Formula & Symmetry & Functional & Remark & Result \\
\hline
(As4S5)(As4S4Cl2) & P1 & r2SCAN+D4 & - & heat of formation -0.2 eV per atom \\
In$_2$PAs & P$\bar{4}$m2 & GGA-PBEsol & without LO-TO splitting & highest Γ-point phonon frequency 310 cm^-1 \\
KMnTe2 & I-4m2 & r2SCAN+rVV10 & - & density 4.43 g/cm3; energy above the convex hull of competing phases 125 meV per atom; atomisation energy per atom 3.07 eV per atom; total density of states (TDOS) at E$_F$ 0.37 per eV per atom \\
CsMnCl4 & P4/mbm & r2SCAN+U+rVV10 & - & maximum magnetic moment on an individual atom 3.81 Bohr magnetons; μ$_{0M}$ 0.00 T; ferromagnetic stabilization energy relative to the lowest competing magnetic order -4 meV per magnetic atom \\